With r2SCAN shifted to the HSE06 gap, we obtain for Zn₂InVO₆ (C2/c) a n at 589 nm along the indicatrix axis 6° from the crystallographic c axis of 2.03, an index of refraction for b-polarized light (589 nm) of 2.13 and an index of refraction at 589 nm approximately perpendicular to the bc-plane of 2.17.
With r2SCAN with HSE06 band edges, we obtain for the As self-interstitial (Asᵢ) in BaMg₅As₄ (P3̄m1) (optimal growth conditions for forming the defect) (remark: further charges may be stable) a ΔHf (EF = E_VBM + Eg/2) of 1.65 eV.
With r2SCAN, we obtain for PdSnF₆ (R3̄) a m* of holes parallel to the (001) plane of 20 mₑ and a hole effective mass along [001] of 27 mₑ.
With HSE06, we obtain for RhBO3 (R-3c) a computed lowest direct bandgap of 3.23 eV and a computed band gap with SOC of 3.14 eV.
Calculations on a Mg atom occupying a Cu lattice site (Mg_Cu) in CuInGeSe₄ (I4̄) with HSE06 (remark: further charges may be stable) yield a (−/+) level relative to the valence band maximum of 1.62 eV and a (−/+) level's depth below the conduction band minimum of 0.12 eV.
Calculations on Hf₃TaC₄ (R3̄m) with r2SCAN yield an average QTAIM atomic volume of Hf of 10.9 Å³, an average QTAIM atomic volume of Ta of 11.1 Å³ and an average QTAIM atomic volume of C of 13.2 Å³.
With r2SCAN, we obtain for the inner-shell 3d electrons of Sr atoms in SrTiO₃ (Imma) (reference: strontium, in space group 225) an EB referred to the valence-band maximum (VBM) of 131.30 eV, a XPS chemical shift of -2.90 eV, a core-level shift in the initial-state approximation of -4.42 eV and a final-state contribution to the CLS of 1.52 eV.
With r2SCAN+rVV10, we obtain for MgBr₂(0001) [P3̄m1]/Ca₃SiO(110) [Pnma] a work of separation W_sep of 0.149 J/m2, a closest atomic contact across the interface of 3.26 Å and an interface dipole of -0.438 eV.